First-principles data

Formula  Space group  Functional  Result
In$_4$AlN$_4$Sb  Imm2, #44  GAM  unit cell volume 394.9 Å³; number of formula units Z 2
Ca$_4$GdO(BO$_3$)$_3$  Cm, #8  rVV10  unit cell volume 457.9 Å³; number of formula units Z 2
AlOF  Pnma, #62  r2SCAN+rVV10  unit cell volume 119.9 Å³; number of formula units Z 4; volume per atom 9.990 Å³
Pt$_2$Ge  P6$_3$/mmc, #194  PBEsol  unit cell volume (6 atoms) 91.84 Å³; volume per atom 15.31 Å³